Crystal & Space group & Functional & Net magnetic moment [μB per atom] \\
\hline
RaCO$_{3}$ & Pmmn & DFT-r2SCAN & 0.0 \\
GdLuPd$_{2}$ & Fm-3m & DFT-r2SCAN & 0.0 \\
Th$_{2}$PON & Amm2 & DFT-r2SCAN & 0.0 \\
Ti$_{2}$TaGe$_{2}$ & Pmc2$_{1}$ & DFT-r2SCAN & 0.0 \\